F5 Mn1 Rb2 in P4/mmm, tetragonal; r2SCAN+U; convex hull distance ΔE$_{hull}$: 0.0 meV/atom; crystallographic density D$_x$: 3.52 g/cm³
Dy6 I1 O12 in R$\bar{3}$, rhombohedral; r²SCAN; convex hull distance ΔE$_{hull}$: 0.0 meV/atom; crystallographic density D$_x$: 8.23 g/cm³; SOC-corrected formation energy: -3.190 eV atom⁻¹
K$_4$Ti$_2$(O$_2$)$_2$F$_8$·H$_2$O in C2/c, monoclinic; r²SCAN; convex hull distance ΔE$_{hull}$: 83 meV/atom; energy of cohesion: 4.49 eV atom⁻¹; crystallographic density D$_x$: 2.65 g/cm³
LaAg2O4 in I41/a; r²SCAN; convex hull distance ΔE$_{hull}$: 0.0 meV/atom; energy of cohesion: 4.49 eV atom⁻¹; crystallographic density D$_x$: 7.20 g/cm³
C$_{32}$H$_{24}$N$_2$O$_2$ in P$\bar{1}$, triclinic; r2SCAN+rVV10; convex hull distance ΔE$_{hull}$: 197 meV/atom; energy of cohesion: 5.34 eV atom⁻¹; crystallographic density D$_x$: 1.45 g/cm³
Am2 Au1 O1 P2 in C2/m, monoclinic; r²SCAN (remark: One compound that might be among its lowest competing phases, Am17Au36 (structure by analogy, space group P4/nmm, with 106 atoms in its primitive cell), went uncalculated, so the energy above the hull may be too low); convex hull distance ΔE$_{hull}$: 0.0 meV/atom
Cs2 I4 Rb1 Tl1 in P2/m, monoclinic; r2SCAN+rVV10; convex hull distance ΔE$_{hull}$: 34 meV/atom; energy of cohesion: 2.79 eV atom⁻¹; crystallographic density D$_x$: 4.37 g/cm³; SOC-corrected formation energy: -1.444 eV atom⁻¹
Li2CoCl4 in P2/m; r2SCAN+U; convex hull distance ΔE$_{hull}$: 0.0 meV/atom; crystallographic density D$_x$: 2.67 g/cm³
Cs2 O12 Pu1 Ta3 in R$\bar{3}$m, rhombohedral; r²SCAN; convex hull distance ΔE$_{hull}$: 16 meV/atom; energy of cohesion: 6.29 eV atom⁻¹; crystallographic density D$_x$: 6.99 g/cm³; SOC-corrected formation energy: -2.854 eV atom⁻¹
C$_9$H$_{18}$ClN in P2$_1$, monoclinic; r2SCAN+rVV10; convex hull distance ΔE$_{hull}$: 127 meV/atom; energy of cohesion: 4.23 eV atom⁻¹; crystallographic density D$_x$: 1.24 g/cm³
Ag(C$_6$H$_4$N$_2$)$_2$(NO$_3$) in C2, monoclinic; r2SCAN+rVV10; convex hull distance ΔE$_{hull}$: 428 meV/atom; energy of cohesion: 5.04 eV atom⁻¹; crystallographic density D$_x$: 2.06 g/cm³
Br5 Mg1 Mn1 Rb1 in C2/c, monoclinic; r2SCAN+U+rVV10; convex hull distance ΔE$_{hull}$: 59 meV/atom; crystallographic density D$_x$: 3.70 g/cm³
C$_2$H$_5$NS in P2$_1$/c, monoclinic; r2SCAN+rVV10; convex hull distance ΔE$_{hull}$: 86 meV/atom; energy of cohesion: 4.07 eV atom⁻¹; crystallographic density D$_x$: 1.38 g/cm³
Ba1 P2 in C2/m, monoclinic; r2SCAN+rVV10; convex hull distance ΔE$_{hull}$: 134 meV/atom; energy of cohesion: 3.99 eV atom⁻¹; crystallographic density D$_x$: 3.46 g/cm³
Ac2 Ni1 Np1 O8 in P$\bar{1}$, triclinic; r2SCAN+U; convex hull distance ΔE$_{hull}$: 123 meV/atom; crystallographic density D$_x$: 8.08 g/cm³
Br1 Cs2 I3 Mg1 in Immm, orthorhombic; r2SCAN+rVV10; convex hull distance ΔE$_{hull}$: 21 meV/atom; energy of cohesion: 2.97 eV atom⁻¹; crystallographic density D$_x$: 4.23 g/cm³; SOC-corrected formation energy: -1.639 eV atom⁻¹